Ag2CuPTe4 in I-42m by HSEsol → formation energy 0.0 eV per atom
Co8Sn in I4/mmm by DFT-r2SCAN → formation energy 0.1 eV per atom
Nd4Cd15S21 in P31m by DFT-r2SCAN → formation energy -1.2 eV per atom
RbHgZnF6 in P42/mmc by DFT-r2SCAN → formation energy -2.1 eV per atom